First-principles data

Task: estimate the r2SCAN result for AgAu6Ga (space group Amm2).
Answer: energy above hull 49 meV/atom, cohesive energy 3.32 eV/atom, states at Fermi level 0.26 per eV per atom, unenhanced Sommerfeld coefficient 4.88 mJ/(mol K²), density 16.31 g/cm³ and formation energy with spin-orbit coupling -0.041 eV/atom

Task: estimate the r2SCAN result for RuRh7 (space group #225).
Answer: energy above hull 23 meV/atom, cohesive energy 5.53 eV/atom, states at Fermi level 1.26 per eV per atom, unenhanced Sommerfeld coefficient 23.76 mJ/(mol K²) and density 12.46 g/cm³

Q: What does r2SCAN give for Y4RuCu3 (space group #123)?
A: The energy above hull is 13 meV/atom, the cohesive energy is 4.57 eV/atom, the states at Fermi level is 0.62 per eV per atom, the unenhanced Sommerfeld coefficient is 11.60 mJ/(mol K²) and the density is 6.56 g/cm³.

Q: What does r2SCAN give for MgIr2Al2 (space group #127)?
A: The energy above hull is 39 meV/atom, the cohesive energy is 5.44 eV/atom, the states at Fermi level is 0.25 per eV per atom, the unenhanced Sommerfeld coefficient is 2.95 mJ/(mol K²), the density is 10.31 g/cm³ and the formation energy with spin-orbit coupling is -0.782 eV/atom.

Task: estimate the r2SCAN result for Y6Au2N (space group #14).
Answer: energy above hull 18 meV/atom, cohesive energy 4.93 eV/atom, states at Fermi level 0.71 per eV per atom, unenhanced Sommerfeld coefficient 15.12 mJ/(mol K²), density 7.04 g/cm³ and formation energy with spin-orbit coupling -0.914 eV/atom

Task: estimate the r2SCAN+rVV10 result for RbNa2Te2 (space group #11).
Answer: energy above hull 62 meV/atom, cohesive energy 2.64 eV/atom, states at Fermi level 0.05 per eV per atom, unenhanced Sommerfeld coefficient 0.65 mJ/(mol K²), density 3.58 g/cm³ and formation energy with spin-orbit coupling -1.009 eV/atom

Q: What does r2SCAN+rVV10 give for La3GaSe2 (space group Immm)?
A: The energy above hull is 33 meV/atom, the cohesive energy is 5.26 eV/atom, the states at Fermi level is 0.31 per eV per atom, the unenhanced Sommerfeld coefficient is 4.32 mJ/(mol K²) and the density is 6.11 g/cm³.

Q: What does r2SCAN give for NbCr2B4 (space group #71)?
A: The energy above hull is 14 meV/atom, the cohesive energy is 6.01 eV/atom, the states at Fermi level is 0.40 per eV per atom, the unenhanced Sommerfeld coefficient is 6.51 mJ/(mol K²) and the density is 6.33 g/cm³.